Computed values

Task: estimate the r2SCAN result for hexagonal LuGaO3 [P6_3/mmc].
Answer: highest polar longitudinal frequency 701 cm-1

Task: estimate the r2SCAN result for CaMnTiN3 [Pmmn].
Answer: formation energy -1.28 eV per atom

Task: estimate the r2SCAN result for the (101) facet of tetragonal LaAg2Si2 [I4/mmm] (terminated by Ag over Si and, on the other side, terminated by La over Ag).
Answer: mean surface energy 1.36 J/m² and mean tensile surface stress averaged over directions 0.8 N/m

Q: What does r2SCAN give for monoclinic Pd2PtZn8 [C2/m]?
A: The resistivity times mean free path along worst axis is 13.7 ×10⁻¹⁶ Ω m².

Task: estimate the r2SCAN result for rhombohedral Ag7Nb(SO4)6 [R-3].
Answer: electron mass (in the ab plane) 44 m_e and electron mass (along c) 37 m_e

Task: estimate the r2SCAN result for SrCaSn [Pnma].
Answer: field gradient Vzz (Sr) 2.71 ×10²¹ V/m², field gradient's asymmetry (Sr) 0.45, quadrupole coupling size (Sr) 20.0 MHz, highest NQR line (Sr) 3.27 MHz, field gradient Vzz (Ca) 0.79 ×10²¹ V/m² and field gradient's asymmetry (Ca) 0.19

Q: What does r2SCAN+rVV10 with HSE06 band edges give for a N vacancy defect (Vac_N) in monoclinic CdC4N2H4Cl2 [C2/m]?
A: The transition level above valence band (0/-1) is 2.71 eV and the transition level below conduction band (0/-1) is 1.14 eV.

Q: What does r2SCAN give for orthorhombic Mg3RhCu [Cmcm]?
A: The colour CIELAB (L*) is 79, the colour CIELAB (a*) is 3, the colour CIELAB (b*) is -2 and the colour CIELAB (C*) is 4.

Q: What does r2SCAN give for monoclinic CaY15O24 [C2]?
A: The magnetic moment is 0.03 μB per atom.

Q: What does HSE06 give for monoclinic CsPt4O8 [C2/m]?
A: The free path beyond which half of the heat is carried at 300 K by the Boltzmann equation in HSE06 is 68.7 nm, the share of the heat-carrying phonons' scattering that is by four-phonon collisions at 300 K by the Boltzmann equation in HSE06 is 8.0 % and the rise in the lattice thermal conductivity in HSE06 at 300 K with one isotope of each element is 2.2 %.

Task: estimate the r2SCAN result for PdAg4Au [C2/m].
Answer: elastic constant (C11) 169 GPa, elastic constant (C12) 109 GPa, elastic constant (C13) 89.8 GPa, elastic constant (C22) 150 GPa, elastic constant (C23) 107 GPa and elastic constant (C33) 172 GPa

Task: estimate the LDA result for cubic LaTiO3 (at a pressure of 4 GPa).
Answer: density of states within about 0.2 eV of the Fermi level 0.404 states/eV per atom

Q: What does HSE06 give for rhombohedral LaGe3Sb3Se9S3 [R3c]?
A: The computed band gap is 1.89 eV.

Task: estimate the r2SCAN result for hexagonal La2PtZnSi2 [P-6m2].
Answer: volume 22.6 Å³ per atom

Q: What does HSE06+SOC give for electron transport in tetragonal LiCa2C3H [P4/mbm]?
A: The highest power factor over relaxation time (300 K) is 9.6 ×10¹⁰ W/(m K² s), the highest power factor over relaxation time (600 K) is 27 ×10¹⁰ W/(m K² s) and the highest power factor over relaxation time (900 K) is 50 ×10¹⁰ W/(m K² s).

Q: What does r2SCAN give for tetragonal NbP2S8 [P-4n2]?
A: The electrons per atom (filled shells, Nb 4d) is 4.0, the band centre from the valence band top (filled shells, Nb 4d) is -3.03 eV, the electrons per atom (filled shells, P 3p) is 2.8, the electrons per atom (filled shells, S 3p) is 4.4 and the band centre from the valence band top (filled shells, S 3p) is -3.44 eV.

Task: estimate the r2SCAN with HSE06 band edges result for a Sb substitutional on Sn (Sb_Sn) in tetragonal Cu2BeSnS4 [I-42m].
Answer: emission width at 300 K (electron capture at charge +1) 0.28 eV

Q: What does r2SCAN+rVV10 give for the (100) facet of fcc Y [Fm-3m]?
A: The surface energy is 1.13 J/m².

Q: What does r2SCAN give for tetragonal HoCoGa5 [P4/mmm]?
A: The unscreened plasma energy of free electrons is 4.82 eV, the least unscreened plasma energy over polarisations is 3.68 eV, the lowest plasmon is 14.97 eV, the sunlight absorbed by an opaque piece is 41 %, the daylight through a 10 nm film is 16 % and the width of hyperbolic range is 0.00 eV.

Q: What does HSE06 give for orthorhombic AlTa4Te6Se2 [Imm2]?
A: The sizes of the largest moments within atomic spheres (Ta) is 0.18 μB.

Task: estimate the r2SCAN+rVV10 shifted to the HSE06 gap result for orthorhombic Ba3AsN [Pnma].
Answer: computed onset above band gap 0.67 eV, onset of direct absorption at 10 per μm 2.55 eV, direct absorption at 589 nm 3.3 per μm and efficiency of an ideal solar cell 0.5 μm thick by direct absorption 17.1 %

Task: estimate the the RPA on formation and cohesion (on r2SCAN's orbitals) result for orthorhombic NbNiAl [Imma].
Answer: cohesive energy by the RPA 5.28 eV per atom and formation energy by the RPA -0.464 eV per atom

Q: What does HSE06 give for Sn2NiF6 [P-3] (spins ferromagnetic) (remark: doubtful: it includes the strain energy of another functional's geometry)?
A: The formation energy is -2.23 eV per atom.

Q: What does r2SCAN give for trigonal Ca9Sn3O2 [P-3m1]?
A: The computed band gap is 0.32 eV.

Task: estimate the r2SCAN result for tetragonal Li8N2Se [I4_1md].
Answer: elastic constant (C11) 114 GPa, elastic constant (C12) 19.7 GPa, elastic constant (C13) 26.2 GPa, elastic constant (C33) 103 GPa, elastic constant (C44) 36.0 GPa and elastic constant (C66) 33.9 GPa

Task: estimate the r2SCAN result for ScFe2Si2 [Pbcm].
Answer: rms displacement at 298 K (Si, a) 0.064 Å, rms displacement at 298 K (Si, b) 0.063 Å and rms displacement at 298 K (Si, c) 0.068 Å

Task: estimate the r2SCAN result for tetragonal Sr2Pt4Sn3Ge [P-4m2].
Answer: mean Bader basin volume (Sr) 18.9 Å³, mean Bader basin volume (Pt) 26.5 Å³, mean Bader basin volume (Sn) 20.6 Å³ and mean Bader basin volume (Ge) 18.7 Å³

Q: What does r2SCAN give for (Sn,Ta)Ox-inserted amorphous SiO2/HfO2 (inserted cations: 75% Sn, 25% Ta) (remark: a learned potential made the glass)?
A: The threshold shift is -0.065 V, the added thickness is 2.90 Å and the energy per cation from its crystalline oxide is 0.654 eV.

Task: estimate the r2SCAN result for rhombohedral SnPb4S5 [R-3m].
Answer: density 7.009 g/cm³, mean distance to the nearest neighbour 2.965 Å, lattice constant a 4.203 Å, lattice constant c 51.48 Å and mean distance from the Sn site to its 6 nearest neighbours 2.924 Å

Task: estimate the r2SCAN result for rhombohedral Ge3Si11 [R3m] (uniaxial strain ∥ [1-100]: +2.4%).
Answer: lowest optical phonon at the zone centre (negative if imaginary) 55.56 cm⁻¹

Task: estimate the r2SCAN result for hexagonal Zr3Nb2Ge3 [P6_3/mcm].
Answer: resistivity times mean free path along worst axis 30.4 ×10⁻¹⁶ Ω m²

Q: What does r2SCAN give for Pr2(I2O6)(IO3)4 [P21/c]?
A: The hole mass (at 18° from [10−1]) is 3.8 m_e, the hole mass (at 19° from [101]) is 7.9 m_e and the hole mass (along b) is 8.0 m_e.